Computed values

compound & space group & functional & result \\
\hline
hexagonal Zr6CoAu2 & P-62m & DFT-r2SCAN & average Bader charge of Zr 1.04 e; average Bader charge of Co -2.08 e; average Bader charge of Au -2.07 e \\
orthorhombic ZrMn2Al10 & Cmcm & DFT-r2SCAN & average Bader charge of Zr 1.35 e; average Bader charge of Al 0.44 e \\
monoclinic Sr3Pd2Ge4 & C2/m & DFT-r2SCAN & average Bader charge of Sr 1.42 e; average Bader charge of Pd -0.94 e; average Bader charge of Ge -0.59 e \\
monoclinic CsH2Br3 & C2/c & r2SCAN+rVV10 & average Bader charge of Cs 0.86 e; average Bader charge of H 0.26 e; average Bader charge of Br -0.46 e \\